When C13H10ClN3O3 (space group P-1) is calculated with r2SCAN+rVV10, the energy above hull (E_hull) is 272 meV atom⁻¹, the cohesive energy per atom is 5.14 eV/atom and the density ρ is 1.69 g/cm³.

When Ni substituting for Rh (site 1 of 2) in Rh3Co7 (space group P-6m2) (with 11.1% nickel) is calculated with DFT (PBEsol), the DOS near EF (about ±0.4 eV) is 1.142 states/eV per atom, the spin polarisation in the vicinity of the Fermi level is -18.71 %, the total magnetization of the cell is 40.44 μB and the maximum local spin moment is 1.799 μB.

We ran DFT (r2SCAN) on CuCdVO4 (space group Cmcm) and found that its O 2p orbital occupancy per atom is 5.0 and its O 2p-band center vs. VBM (occupied states) is -4.70 eV.

We ran DFT (r2SCAN) on Ti2IrGa (space group Cmmm) and found that its Ti 3d PDOS at EF (states/eV/Ti atom) is 0.89, its Ir 5d PDOS at EF (states/eV/Ir atom) is 0.39, its Ga 4s PDOS at EF (states/eV/Ga atom) is 0.019 and its Ga 4p PDOS at EF (states/eV/Ga atom) is 0.17.

We ran hybrid DFT (HSE06) on N substituting for O in BaTa2O6 (barium metatantalate) (space group P-31m) and found that its (3+/2+) defect level above the top of the valence band is 0.37 eV, its (3+/2+) defect level below the bottom of the conduction band is 5.56 eV, its (2+/+) defect level above the top of the valence band is 1.67 eV, its (2+/+) defect level below the bottom of the conduction band is 4.26 eV, its (+/−) defect level above the top of the valence band is 1.87 eV and its (+/−) defect level below the bottom of the conduction band is 4.06 eV.

We ran BEEF-vdW on a (010)-oriented surface of YNbO4 (yttrium niobate) (space group P2/c) (d_slab = 5.4 Å) and found that its VBM depth below vacuum is 7.33 eV.

We ran PBEsol+DMFT on Y3CoTe (space group P21/m) and found that its maximum PM-phase persistent d-shell moment is 0.163 μB, its max. instantaneous d moment is 1.453 μB and its quasiparticle mass enhancement is 1.106.

When Tl2InSbBr6 (space group R3) is calculated with r2SCAN+rVV10 shifted to the HSE06 gap, the long-wavelength refractive index is 2.39, the electronic part of the relative permittivity (εel) is 5.73, the index of refraction n for 589 nm light is 2.71, the long-wavelength refractive-index anisotropy is 0.073, the Δn(589 nm) is 0.088 and the E_onset (direct absorption, α = 1/μm) is 2.46 eV.

We ran r2SCAN, from the Fermi surface on AgAl4 (space group R-3m) and found that its directionally averaged Drude plasma energy is 8.30 eV.

We ran hybrid DFT (HSE06) on Ga4SiC4 (space group P63mc) and found that its calculated direct gap Eg^dir is 2.77 eV, its calculated band gap with SOC is 1.67 eV, its density ρ is 5.52 g/cm³ and its ΔE vs. competing phases is 439 meV atom⁻¹.

When a (100)-oriented surface of MnTe (manganese telluride) (space group F-43m) is calculated with r2SCAN+rVV10 (remark: may be polar), the surface energy is 1.52 J m⁻².

When the (0001) surface of NiMn2O6 (space group P-31m) (ending in half a plane of Ni over 3 O) is calculated with DFT (r2SCAN), the local magnetic moment of the topmost Ni atoms is 1.51 μB and the local magnetic moment of the topmost Mn atoms is 2.16 μB.

When B2 TbTl is calculated with DFT (r2SCAN), the CIE 1976 lightness is 84, the color coordinate a* is -1, the CIELAB b* is 1 and the C* value in CIELAB color space is 2.

When the tetragonal HfO2(001)/orthorhombic PdSe2(001) heterojunction is calculated with r2SCAN+rVV10 with HSE06 band edges, the valence band offset (HfO2 relative to PdSe2) is -3.47 eV.

When Hf4Bi2SbAs (space group P-3m1) is calculated with DFT (r2SCAN), the As 4p PDOS at EF (states/eV/As atom) is 0.023.

We ran r2SCAN+U on CuNiMnO4 (space group P4322) and found that its density ρ is 5.67 g/cm³ and its ΔE vs. competing phases is 42 meV atom⁻¹.